DFT results

When As3BGa2 (I-4m2, No. 119) is calculated with MACE-MPA-0 (machine-learned potential), the unit cell volume is 242.0 Å³ and the number of formula units Z is 2.

When SeSiU (I4/mmm, No. 139) is calculated with r²SCAN, the unit cell volume (12 atoms) is 260.9 Å³.